Computed values

| formula | space group | system | method | result |
|---|---|---|---|---|
| Y6C3Se2S | C2/m, No. 12 | +0.5% (001) biaxial strain | PET-MAD-S 1.6 (machine-learned potential) | lowest optical phonon at the zone centre (negative if imaginary) 121.4 cm⁻¹ |
| NbCsN2 | Fd-3m, No. 227 | hole transport | HSE06+SOC | Seebeck coefficient at 300 K (doping 1e+18 per cm³) 644 μV/K; Seebeck coefficient at 300 K (doping 1e+19 per cm³) 446 μV/K; Seebeck coefficient at 300 K (doping 1e+20 per cm³) 248 μV/K; Seebeck coefficient at 300 K (doping 1e+21 per cm³) 65 μV/K |
| VInHgCl6 | C2, No. 5 | - | r²SCAN+U+rVV10 | sizes of spin moments (with spin-orbit coupling, V) 1.76 μB |
| Sr3Mg2Zn9 | Immm | - | r²SCAN | reflectance (450 nm) 66 %; reflectance (550 nm) 68 %; reflectance (633 nm) 68 %; reflectance (650 nm) 68 % |
| ordered NaSe0.5S0.5 | P63mc, No. 186 | +1.6% biaxial strain in (10-10), no Poisson relaxation | LMBJ | calculated band gap 2.23 eV |
| Np2AcK3S6 | C2/m, No. 12 | - | r²SCAN+rVV10 | site moments (Np) 3.66 μB |
| Eu6TeO12 | R-3, No. 148 | - | r²SCAN | shear modulus 66 GPa; Young's modulus 170 GPa |
| C5H11KO8S | P21, No. 4 | - | HSE | calculated least direct gap 7.15 eV; calculated band gap with spin-orbit coupling 7.15 eV |